DFT results

At the r2SCAN+rVV10 level, C₁₆H₁₃NO₅S₂Se (P2₁) shows an occupation n_2p per C atom of 2.8, a barycentre of the filled part of the C 2p band referenced to the valence band edge Ev of -4.87 eV, an occupation n_1s per H atom of 0.7, a barycentre of the filled part of the H 1s band referenced to the valence band edge Ev of -5.84 eV, an occupation n_2p per O atom of 4.7 and a barycentre of the filled part of the O 2p band referenced to the valence band edge Ev of -3.49 eV.
At the r2SCAN+rVV10 level, K₃Sb₂ (C2/c) shows an interband ε2 at 3 eV of 6.4 and an interband ε2 at 5 eV of 4.9.
At the r2SCAN with HSE06 band edges level, a vacancy on the Te sublattice (V_Te) in Li₈N₂Te (I4₁md) shows an emission linewidth at room temperature for electron capture by the +1 charge state of 0.41 eV.
According to r²SCAN, K₃ScV₂O₈ (P3̄m1) has a static dielectric constant of 12.5.
According to r2SCAN+U shifted to the HSE06 gap, CrV(P₂O₇)₂ (P1) has a RI (long-wavelength limit) of 1.99, an electronic dielectric constant of 3.95, an index of refraction at 589 nm of 2.42, a birefringence in the long-wavelength limit of 0.197, a refractive-index anisotropy at 589 nm of 0.374 and a direct-transition absorption onset at α = 1 × 10⁴ cm⁻¹ of 1.75 eV.
At the HSE06 + SOC level, electrons in GeTe2 (I-42d) shows a Seebeck coefficient α for a doping density of 1e+18/cm³ at 900 K of -212 uV/K, a Seebeck coefficient α for a doping density of 1e+19/cm³ at 900 K of -370 uV/K, a Seebeck coefficient α for a doping density of 1e+20/cm³ at 900 K of -199 uV/K and a Seebeck coefficient α for a doping density of 1e+21/cm³ at 900 K of -78 uV/K.
According to TASK, Hg8S6TeSe (Pm) has a strong-absorption onset (α = 10 μm⁻¹) of 2.061 eV, an optical reflectivity at a wavelength of 589 nm of 23.93 %, an index of refraction at 589 nm of 2.818, an optical extinction coefficient at a wavelength of 589 nm of 0.492, an index of refraction at 193 nm of 1.808 and an optical extinction coefficient at a wavelength of 193 nm of 0.418.
According to r²SCAN, a film with its surfaces parallel to the (100) planes of Rb₂AuCuTe₂ (about 8 Å thick (on the ordered crystal's own axes), with Tl for the outermost Rb) has a spectral absorptance of the suspended film at a wavelength of 589 nm of 9.004 % and a spectral absorptance of the suspended film at a wavelength of 193 nm of 7.373 %.